With r²SCAN+U, we obtain for Ho₃CrO₆ (R-3) (remark: 4f moments left out; the magnetic order is undecided) a net moment of 3.0 μB/formula unit.
Calculations on SrPuCl₄ (C2/c) with r²SCAN+rVV10 (remark: the magnetic order is undecided) yield a net moment per formula unit of 6.0 μB.
Calculations on FeSn (Cmmm) with PBEsol (remark: another spin order may be lower) yield a net moment per formula unit of 1.69 μB.
Calculations on SrCdSn₂O₆ (C2/m) with HSE06 yield a total magnetic moment of 0.00 μB/formula unit.
With r²SCAN+U, we obtain for CuAl₂O₄ (I4₁/amd) a net moment of 0.00 μB/formula unit.
Calculations on perovskite CaSnO₃ with PBE yield a total magnetic moment per formula unit of 0.00 μB.
Calculations on PbRuO3Te (Amm2) with PBEsol (remark: another spin order may be lower) yield a magnetic moment of 0.86 μB per formula unit.
With r²SCAN, we obtain for Y₁₆Rh₁₅As (Fm-3m) a magnetic moment of 0.00 μB/formula unit.
With r²SCAN, we obtain for GaAl₃N₄ (Pmn2₁) a magnetic moment per formula unit of 0.00 μB.
Calculations on Co₃IrAl₂Ga₂ (Pmmm) with PBEsol+SOC yield a net moment m per formula unit of 0.18 μ_B.
With r²SCAN+rVV10, we obtain for NbVS₃ (P2₁/m) (remark: the magnetic order is undecided) a total spin moment of 1.64 μB per formula unit.
Calculations on OsRh₃ (R-3m) with PBE yield a magnetic moment of 0.00 μB/formula unit.
Calculations on RaMnTeO₆ (P312) with SCAN (remark: another spin order may be lower) yield a magnetic moment of 3.00 μB per formula unit.
Calculations on D03 Fe₃Ge with r²SCAN yield a total spin moment per formula unit of 6.77 μB.
With r²SCAN, we obtain for Eu₂H₂S (P-3m1) a net magnetic moment of 14.0 μB/formula unit.
Calculations on NiGaSi (F-43m) with r²SCAN yield a total magnetic moment per formula unit of 0.00 μB.
With PBE, we obtain for Sr₂YO₂(AsO₄) (Cmc2₁) a net moment of 0.00 μB/formula unit.
Calculations on ZrNb3 (Immm) with r²SCAN yield a total magnetic moment of 0.00 μB/formula unit.
Calculations on MnFeCoNi (I-4m2) with TASK (remark: another spin order may be lower) yield a magnetic moment of 8.73 μB/formula unit.
Calculations on Ca₃V₁₀O₂₅ (P1) with r²SCAN+U (remark: the magnetic order is undecided) yield a total magnetic moment of 6.00 μB/formula unit.
With r²SCAN, we obtain for NiBe₂ (P6₃/mmc) a net moment of 0.00 μB/formula unit.
With r²SCAN+rVV10, we obtain for AgAu₂F₈ (P-1) a magnetic moment of 0.00 μB/formula unit.
Calculations on LiScSb (P4/nmm) with r²SCAN+rVV10 yield a magnetic moment per formula unit of 0.00 μB.
With r²SCAN, we obtain for BeSi4As2 (I41/amd) a total magnetic moment of 0.00 μB/formula unit.